Computed values

## Fm-3m NaBr(100) on Fm-3m K2Te(111)
r2SCAN+rVV10 results
work of separation: 0.179 J/m²
shortest distance across: 3.25 Å
interface dipole: 0.508 eV

## Ca(111) on ZnO(10−10) (wurtzite structure)
r2SCAN+rVV10 results
remark: this method failed its lab check
work of separation: 1.86 J/m²
work of adhesion (at most twice the metal's surface energy): 1.12 J/m²
contact angle: 0 degrees

## Ag₃O₄ (P2₁/c)
r²SCAN results
permittivity at 633 nm (ε1): 12
permittivity at 633 nm (ε2): 11

## Tl₃La₂CeTe₆ (C2/m)
r2SCAN+rVV10 results
electron effective mass: 15.00 electron masses

## Y₂Ru₃Ir (P6₃/mmc)
r²SCAN results
field gradient Vzz (Y): -0.34 ×10²¹ V/m²
field gradient's asymmetry (Y): 0.00

## K₂PdI₄ (I4/mmm)
r2SCAN+rVV10 results
volume: 40.5 Å³ per atom

## SrICl (P2₁/m)
r2SCAN+rVV10 results
hole mass (along b): 0.89 m_e
hole mass (along a): 1.5 m_e
hole mass (normal to the ab plane): 21 m_e

## H₈PNF₂ (F-43m)
SevenNet-0+D3(BJ) (machine-learned potential) results
volume: 6.5 Å³ per atom

## Sr₂SnBi₂ (Cmc2₁)
DFT-LDA results
bulk modulus: 33 GPa

## AuCu₃Al₂ (001) surface (I4₁/amd), 5.7 Å thick layer
HSE results
calculated band gap: 0.00 eV

## C₄H₉AsO₄S (Pc)
rVV10 results
volume: 11.2 Å³ per atom

## (NH₄)₂MoS₄ (Pnma)
r2SCAN+rVV10 results
formation energy: -0.46 eV per atom

## melt-quenched amorphous 83SiO₂·17Li₂O
r2SCAN+rVV10 results
remark: a learned potential made the glass
Cahill-Pohl minimum thermal conductivity at 300 K: 1.1 W/(m K)
Cahill-Pohl minimum thermal conductivity at high temperature: 1.3 W/(m K)
longitudinal speed of sound: 5.73 km/s
transverse speed of sound: 3.46 km/s

## Mg3HgS4 (P-43m)
r²SCAN results
remark: signs depend on the cell's orientation
piezoelectric strain coefficient (d14): 12.1 pC/N

## La₂Al₂Ge₃ (C2/m)
r²SCAN results
density: 5.46 g/cm³
energy above competing phases: 17 meV/atom
cohesive energy: 4.50 eV/atom
states at Fermi level: 0.50 per eV per atom

## CoNiIr₄ (P4/mmm)
MACE-MPA-0 (machine-learned potential) results
lowest optical phonon at the zone centre (negative if imaginary): 69.18 cm⁻¹